First-principles data

We ran DFT-r2SCAN on Ta3Zn2N (P4_132) and found that its volume of the unit cell is 335.9 Å³, its number of atoms in the cell is 24 and its volume per atom is 13.99 Å³. We ran DFT (LDA) on 2H-SnS2 and found that its volume of the unit cell is 65.23 Å³ and its number of atoms in the cell is 3. We ran DFT-r2SCAN on NaSr3TaS6 (R-3c) and found that its volume of the conventional unit cell (hexagonal axes) is 1575 Å³, its number of formula units Z is 6 and its volume per atom is 23.86 Å³. We ran DFT-r2SCAN on LuHfTaO6 (C2/c) and found that its unit-cell volume is 835.9 Å³, its number of formula units Z is 8 and its volume per atom is 11.61 Å³. We ran DFT-r2SCAN on LiGeTe2 (P-1) and found that its unit cell volume (24 atoms) is 703.7 Å³ and its volume per atom is 29.32 Å³. We ran DFT-r2SCAN on Ca2Sn2GeTe5 (R-3m) and found that its unit-cell volume (hexagonal axes) is 942.3 Å³ and its number of formula units Z is 3. When Li3GaAs2Mo2O14 (P-1) is calculated with DFT-r2SCAN, the unit cell volume is 249.2 Å³ and the number of formula units Z is 1. When FeNiZn2 (P4/mmm) is calculated with SevenNet-0 (machine-learned potential) (remark: doubtful: it relaxed to a cell whose proportions differ from the given one's by over 8%), the unit cell volume is 49.90 Å³ and the number of formula units Z is 1. When CsPbSeF (R-3m) is calculated with r²SCAN+rVV10, the cell volume V (hexagonal axes, 24 atoms) is 752.2 Å³. We ran DFT-HSE06 on Sr2Y2Au2SeS5 (Pm) and found that its volume of the conventional unit cell is 289.2 Å³ and its number of formula units Z is 1. When Y2PdAg (P4/mmm) is calculated with rev-vdW-DF2, the unit cell volume is 89.15 Å³ and the number of atoms in the cell is 4. We ran DFT-r2SCAN on AuHgZn2As2Br2 (Pmma) and found that its volume of the conventional unit cell is 444.6 Å³, its number of atoms in the cell is 16 and its volume per atom is 27.79 Å³. We ran EAM (force field) on Ti8CuNi2Pt (I4/mmm) and found that its volume of the conventional unit cell is 379.3 Å³ and its number of formula units Z is 2. We ran DFT-PBEsol on Rb2PdI6 (Fm-3m) and found that its volume of the conventional unit cell is 1347 Å³, its number of atoms in the cell is 36 and its volume per atom is 37.43 Å³. We ran r²SCAN+rVV10 on TlF4 (C2/m) and found that its unit cell volume is 308.6 Å³, its number of formula units Z is 4 and its volume per atom is 15.43 Å³. When Sn5As6 (R3m) is calculated with DFT-r2SCAN, the cell volume V (hexagonal axes, Z = 3) is 830.3 Å³.